Computed values

Within r2SCAN+rVV10 with HSE06 band edges, a F-for-Te substitution (FTe) in CuGa<sub>2</sub>AsTe<sub>2</sub> (No. 119) (growth conditions most conducive to defect formation) is found to have a defect formation energy with E<sub>F</sub> halfway between the VBM and CBM of 2.25 eV.
I vacancy in Rb2K2OI2 (I4/mmm) (in the growth that favours it most) was studied in r2SCAN+rVV10 with HSE06 band edges, where its defect formation energy with E<sub>F</sub> halfway between the VBM and CBM equals 0.37 eV.
An Al-for-Sn substitution (AlSn) in Mg<sub>2</sub>SnGeN<sub>4</sub> (No. 31) (in equilibrium with the host's decomposition products) was studied in r2SCAN with HSE06 band edges (remark: further charges may be stable), where its defect formation energy with E<sub>F</sub> halfway between the VBM and CBM equals 1.25 eV.
Within r2SCAN with HSE06 band edges, Mg on Y's site in YOF (Pnma) (in the growth that favours it most) (remark: further charges may be stable) is found to have a defect formation energy with E<sub>F</sub> halfway between the VBM and CBM of 0.40 eV.
A Mg-for-Y substitution (MgY) in Y<sub>3</sub>GaS<sub>6</sub> (No. 36) (8b (0.18 0.4 0.09), allowed μ<sub>i</sub> giving the lowest defect E<sub>form</sub>) was studied in r2SCAN with HSE06 band edges, where its defect formation energy with E<sub>F</sub> halfway between the VBM and CBM equals 0.45 eV.
Within r2SCAN+rVV10 with HSE06 band edges, Al on Ge's site in GeS (P21/m) (in the growth that favours it most) (remark: The perfect crystal gains by a distortion that a defect or a carrier set off in another calculation, so it is probably unstable at 0 K, and these numbers are for the undistorted form) is found to have a defect formation energy with E<sub>F</sub> halfway between the VBM and CBM of 1.27 eV.
Within r2SCAN with HSE06 band edges, a Ni-for-Be substitution (NiBe) in clinobarylite (BaBe<sub>2</sub>Si<sub>2</sub>O<sub>7</sub>) (growth conditions most conducive to defect formation) is found to have a defect formation energy with E<sub>F</sub> halfway between the VBM and CBM of 1.09 eV.
Within r2SCAN+rVV10 with HSE06 band edges, the H vacancy (VH) in C<sub>10</sub>H<sub>12</sub>CdN<sub>4</sub>O<sub>4</sub> (No. 2) (chemical potentials from equilibrium with the compound's decomposition products, position 2i, (x, y, z) = (0.32, 0.55, 0.2)) is found to have a defect formation energy with E<sub>F</sub> halfway between the VBM and CBM of 1.56 eV.
An Al antisite on the Ga site (AlGa) in Ga<sub>2</sub>AlN<sub>3</sub> (No. 44) (growth conditions most conducive to defect formation) was studied in r2SCAN with HSE06 band edges, where its defect formation energy with E<sub>F</sub> halfway between the VBM and CBM equals -0.04 eV.
Within r2SCAN+rVV10 with HSE06 band edges, a F antisite on the O site (FO) in Te<sub>2</sub>O<sub>3</sub>F<sub>2</sub> (No. 2) (2i site, fractional coordinates 0.14, 0.68, 0.07, growth regime where this defect forms most readily) (remark: further charges may be stable) is found to have a defect formation energy with E<sub>F</sub> halfway between the VBM and CBM of 0.08 eV.
Ga on Ge's site in AgGaGeS4 (I-4) (in the growth that favours it most) was studied in r2SCAN with HSE06 band edges (remark: further charges may be stable), where its defect formation energy with E<sub>F</sub> halfway between the VBM and CBM equals 0.08 eV.